Calculated properties

EV93 run on zinc aluminum selenide in P-42m finished: relative permittivity εr (electronic contribution, averaged over directions) = 5.746, n_avg (long-wavelength limit, mean over directions) = 2.397, linear birefringence (e-ray index minus o-ray index) = -0.003
r2SCAN+U run on K3Cu2FeCl9 in P-3m1 finished: local magnetic moment on Cu = -0.25 Bohr magnetons, local magnetic moment on Fe = 3.96 Bohr magnetons
r²SCAN run on RhAsSe in P213 finished: bulk modulus = 143 GPa
r²SCAN run on intermetallic Sr2CuAu3Zn4 in P-4m2 finished: perceptual lightness L* = 87, a* (CIELAB colour) = 0.00, colour coordinate b* = 1, chroma C* = 1
r²SCAN run on SrNiGe3 (strontium nickel germanide) in I4mm finished: free-carrier plasma frequency = 4.8 eV, Fermi-surface rms of the electron group velocity = 0.70 ×10⁶ m/s, N(EF) for both spins = 0.34 per eV per atom, electron-phonon coupling strength = 0.42, electron–phonon transport coupling constant λtr = 0.41, phonon energy at 50% of the integrated transport EPC strength λtr = 16 meV
r²SCAN run on NaSrPd4 in F-43m finished: reflectivity at 450 nm = 55 %, reflectivity at 550 nm = 57 %, reflectivity at 633 nm = 61 %, reflectivity at 650 nm = 62 %
r²SCAN run on SrAg3In4 in P4/mmm finished: unscreened intraband plasma energy = 6.23 eV, minimum unscreened plasma energy over polarizations = 4.48 eV, lowest plasmon energy = 9.98 eV, localized surface plasmon resonance quality factor −ε1/ε2 at 633 nm = 1.3, solar absorptance of an opaque sample = 24 %, daylight transmission at 10 nm thickness = 29 %
r2SCAN+rVV10 run on a-B58N29C8H5 (2.771 g/cc) (remark: a learned potential made the glass) finished: system pressure = 6.7 GPa
r²SCAN run on BaTi2As2O in P4/mmm finished: volume per atom = 20.1 Å3/atom
HSE06 run on LiTlGeF6 in P312 finished: calculated band gap Eg = 6.37 eV
r²SCAN run on Rb2TiF5 (rubidium titanium fluoride) in P4/mmm finished: density of states within about 0.4 eV of the Fermi energy = 0.266 states/eV per atom, degree of spin polarisation around EF = 100 %, highest spin moment of any atom = 0.770 Bohr magnetons
HISS run on intermetallic ZrCoNi6 in P4/mmm finished: density of states within about 0.2 eV of the Fermi energy = 0.166 states/eV per atom, degree of spin polarisation around EF = -14.62 %, highest spin moment of any atom = 2.479 Bohr magnetons
r2SCAN+U run on BaMn3Cr4O12 (barium manganese chromium oxide) in Im-3 finished: local magnetic moment on Mn = 3.43 Bohr magnetons, local magnetic moment on Cr = 2.33 Bohr magnetons
r²SCAN run on MgHfZr2N (magnesium hafnium zirconium nitride) in P4/mmm finished: shortest Hf–N distance = 2.20 Å, shortest Zr–N distance = 2.28 Å, shortest Mg–Zr distance = 3.16 Å
PBEsol run on CsSnCO3F in P-6m2 finished: frequency of the lowest Γ-point optical mode (negative values denote imaginary frequencies) = -215.4 1/cm, relative permittivity εr (electronic contribution, averaged over directions) = 3.866, n_avg (long-wavelength limit, mean over directions) = 1.966, linear birefringence (e-ray index minus o-ray index) = -0.136
r2SCAN + spin-orbit coupling run on Li2SnS3 (lithium tin sulfide) in C2/c, holes in the valence band finished: S at carrier concentration 1e+18 cm⁻³ and T = 900 K = 818 uV/K, S at carrier concentration 1e+19 cm⁻³ and T = 900 K = 620 uV/K, S at carrier concentration 1e+20 cm⁻³ and T = 900 K = 422 uV/K, S at carrier concentration 1e+21 cm⁻³ and T = 900 K = 227 uV/K
r2SCAN+rVV10 run on Ba2LaGaTe5 (barium lanthanum gallium telluride) in P-1 finished: distance to the convex hull = 9 meV/atom, cohesive energy (E_coh) = 4.28 eV atom⁻¹, theoretical density = 5.64 g/cc, formation energy with SOC = -1.578 eV atom⁻¹
r²SCAN run on AlB2-type HfB2 in P6/mmm finished: formation energy = -1.09 eV atom⁻¹; vs measured: formation enthalpy -80 kcal/mol (298 K)
optB88-vdW run on intermetallic ScHfMo4 in F-43m finished: frequency of the lowest Γ-point optical mode (negative values denote imaginary frequencies) = 132.5 1/cm
HSE06 run on CdAlSbS in R3m, oxygen at the antimony position (remark: further charges may be stable) finished: trap level Et − Ev (1+/1−) = 1.02 eV, trap depth Ec − Et (1+/1−) = 0.03 eV
r2SCAN+U run on K4LiPu3O8 (potassium lithium plutonium oxide) in C2/m finished: net spin moment with SOC = 4.85 μB per formula unit
r²SCAN run on ZrCoGe (zirconium cobalt germanide) in P-62m finished: mean Bader basin volume V_Bader of Zr = 13.8 Å3, mean Bader basin volume V_Bader of Co = 14.3 Å3, mean Bader basin volume V_Bader of Ge = 18.9 Å3
HSE06 run on α-Al2O3 in R-3c, interstitial H next to interstitial H finished: pair binding energy for (H_i–H_i)^2+ from H_i^1+ + H_i^1+ (energy released on pairing) = 0.32 eV, pair binding energy for (H_i–H_i)^0 from H_i^1- + H_i^1+ (energy released on pairing) = 3.05 eV, pair binding energy for (H_i–H_i)^2- from H_i^1- + H_i^1- (energy released on pairing) = -0.25 eV
r2SCAN+DMFT at 600 K with a fixed double counting run on C15 NbCo2 in Fd-3m, double counting: fixed, bands: r2scan, kelvin: 600 finished: minimum of the magnetic-ion character at the VBM and at the CBM (DMFT, 0 if gapless or if the gap is set by a wide band) = 0.00 %